{"compound": "Tb2FeC4", "space_group": "Ibam", "method": "r²SCAN", "heat capacity at constant volume (50 K) [J/(mol K)]": 25.2, "heat capacity at constant volume (100 K) [J/(mol K)]": 56.0, "heat capacity at constant volume (200 K) [J/(mol K)]": 100.1, "heat capacity at constant volume (298 K) [J/(mol K)]": 125.3, "heat capacity at constant volume (600 K) [J/(mol K)]": 156.1, "heat capacity at constant volume (1000 K) [J/(mol K)]": 166.6}
{"compound": "LaCrO4", "space_group": "P21/c", "method": "r2SCAN+U", "heat capacity at constant volume (50 K) [J/(mol K)]": 23.4, "heat capacity at constant volume (100 K) [J/(mol K)]": 57.0, "heat capacity at constant volume (200 K) [J/(mol K)]": 94.2, "heat capacity at constant volume (298 K) [J/(mol K)]": 114.0, "heat capacity at constant volume (600 K) [J/(mol K)]": 137.4, "heat capacity at constant volume (1000 K) [J/(mol K)]": 144.6}
{"compound": "L12 Pd3Sn", "method": "r²SCAN", "heat capacity at constant volume (50 K) [J/(mol K)]": 40.8, "heat capacity at constant volume (100 K) [J/(mol K)]": 75.6, "heat capacity at constant volume (200 K) [J/(mol K)]": 92.8, "heat capacity at constant volume (298 K) [J/(mol K)]": 96.4, "heat capacity at constant volume (600 K) [J/(mol K)]": 98.8, "heat capacity at constant volume (1000 K) [J/(mol K)]": 99.6}
{"compound": "CaNb2O3(PO4)2", "space_group": "C2/c", "method": "r²SCAN", "heat capacity at constant volume (50 K) [J/(mol K)]": 37, "heat capacity at constant volume (100 K) [J/(mol K)]": 109, "heat capacity at constant volume (200 K) [J/(mol K)]": 213, "heat capacity at constant volume (298 K) [J/(mol K)]": 272, "heat capacity at constant volume (600 K) [J/(mol K)]": 350, "heat capacity at constant volume (1000 K) [J/(mol K)]": 379}
{"compound": "SrB2S4", "space_group": "P2_1/c", "method": "r²SCAN", "heat capacity at constant volume (50 K) [J/(mol K)]": 28.0, "heat capacity at constant volume (100 K) [J/(mol K)]": 63.0, "heat capacity at constant volume (200 K) [J/(mol K)]": 109.2, "heat capacity at constant volume (298 K) [J/(mol K)]": 134.4, "heat capacity at constant volume (600 K) [J/(mol K)]": 161.7, "heat capacity at constant volume (1000 K) [J/(mol K)]": 169.4}
{"compound": "AgIn5S8", "space_group": "P-42m", "method": "r2SCAN+rVV10", "heat capacity at constant volume (50 K) [J/(mol K)]": 115, "heat capacity at constant volume (100 K) [J/(mol K)]": 200, "heat capacity at constant volume (200 K) [J/(mol K)]": 290, "heat capacity at constant volume (298 K) [J/(mol K)]": 319, "heat capacity at constant volume (600 K) [J/(mol K)]": 342, "heat capacity at constant volume (1000 K) [J/(mol K)]": 346}
{"compound": "CrSbS3", "space_group": "Pnma", "method": "r2SCAN+rVV10", "heat capacity at constant volume (50 K) [J/(mol K)]": 25.0, "heat capacity at constant volume (100 K) [J/(mol K)]": 60.5, "heat capacity at constant volume (200 K) [J/(mol K)]": 99.5, "heat capacity at constant volume (298 K) [J/(mol K)]": 112.0, "heat capacity at constant volume (600 K) [J/(mol K)]": 121.5, "heat capacity at constant volume (1000 K) [J/(mol K)]": 123.5}
{"compound": "MgW2O6", "space_group": "Pmn2_1", "method": "r2SCAN+U", "heat capacity at constant volume (50 K) [J/(mol K)]": 20.7, "heat capacity at constant volume (100 K) [J/(mol K)]": 64.8, "heat capacity at constant volume (200 K) [J/(mol K)]": 134.1, "heat capacity at constant volume (298 K) [J/(mol K)]": 170.1, "heat capacity at constant volume (600 K) [J/(mol K)]": 207.0, "heat capacity at constant volume (1000 K) [J/(mol K)]": 217.8}
{"compound": "Ti(SO4)2", "space_group": "R3", "method": "r²SCAN", "heat capacity at constant volume (50 K) [J/(mol K)]": 32, "heat capacity at constant volume (100 K) [J/(mol K)]": 75, "heat capacity at constant volume (200 K) [J/(mol K)]": 134, "heat capacity at constant volume (298 K) [J/(mol K)]": 174, "heat capacity at constant volume (600 K) [J/(mol K)]": 233, "heat capacity at constant volume (1000 K) [J/(mol K)]": 257}
{"compound": "Sm3InN", "space_group": "Pm-3m", "method": "r²SCAN", "heat capacity at constant volume (50 K) [J/(mol K)]": 52.5, "heat capacity at constant volume (100 K) [J/(mol K)]": 86.0, "heat capacity at constant volume (200 K) [J/(mol K)]": 109.0, "heat capacity at constant volume (298 K) [J/(mol K)]": 116.5, "heat capacity at constant volume (600 K) [J/(mol K)]": 122.5, "heat capacity at constant volume (1000 K) [J/(mol K)]": 124.0}
{"compound": "T2-phase Ta5GeB2", "method": "r²SCAN", "heat capacity at constant volume (50 K) [J/(mol K)]": 35.2, "heat capacity at constant volume (100 K) [J/(mol K)]": 95.2, "heat capacity at constant volume (200 K) [J/(mol K)]": 148.8, "heat capacity at constant volume (298 K) [J/(mol K)]": 171.2, "heat capacity at constant volume (600 K) [J/(mol K)]": 191.2, "heat capacity at constant volume (1000 K) [J/(mol K)]": 196.8}
{"compound": "YScIrO6", "space_group": "P-31c", "method": "r²SCAN", "heat capacity at constant volume (50 K) [J/(mol K)]": 25.2, "heat capacity at constant volume (100 K) [J/(mol K)]": 66.6, "heat capacity at constant volume (200 K) [J/(mol K)]": 134.1, "heat capacity at constant volume (298 K) [J/(mol K)]": 171.0, "heat capacity at constant volume (600 K) [J/(mol K)]": 207.9, "heat capacity at constant volume (1000 K) [J/(mol K)]": 217.8}
{"compound": "Tl2Sn2S3", "space_group": "C2/c", "method": "r2SCAN+rVV10", "heat capacity at constant volume (50 K) [J/(mol K)]": 88.2, "heat capacity at constant volume (100 K) [J/(mol K)]": 130.2, "heat capacity at constant volume (200 K) [J/(mol K)]": 159.6, "heat capacity at constant volume (298 K) [J/(mol K)]": 167.3, "heat capacity at constant volume (600 K) [J/(mol K)]": 172.9, "heat capacity at constant volume (1000 K) [J/(mol K)]": 173.6}
{"compound": "Ba2TiO3(TeO3)", "space_group": "R3", "method": "r²SCAN", "heat capacity at constant volume (50 K) [J/(mol K)]": 59, "heat capacity at constant volume (100 K) [J/(mol K)]": 118, "heat capacity at constant volume (200 K) [J/(mol K)]": 180, "heat capacity at constant volume (298 K) [J/(mol K)]": 209, "heat capacity at constant volume (600 K) [J/(mol K)]": 237, "heat capacity at constant volume (1000 K) [J/(mol K)]": 245}
{"compound": "Ba2AuAs", "space_group": "Fm-3m", "method": "r2SCAN+rVV10", "heat capacity at constant volume (50 K) [J/(mol K)]": 67.2, "heat capacity at constant volume (100 K) [J/(mol K)]": 89.2, "heat capacity at constant volume (200 K) [J/(mol K)]": 96.8, "heat capacity at constant volume (298 K) [J/(mol K)]": 98.4, "heat capacity at constant volume (600 K) [J/(mol K)]": 99.6, "heat capacity at constant volume (1000 K) [J/(mol K)]": 99.6}
{"compound": "LaAuO3", "space_group": "P2_1/m", "method": "r²SCAN", "heat capacity at constant volume (50 K) [J/(mol K)]": 23.0, "heat capacity at constant volume (100 K) [J/(mol K)]": 49.0, "heat capacity at constant volume (200 K) [J/(mol K)]": 83.0, "heat capacity at constant volume (298 K) [J/(mol K)]": 100.5, "heat capacity at constant volume (600 K) [J/(mol K)]": 117.5, "heat capacity at constant volume (1000 K) [J/(mol K)]": 122.0}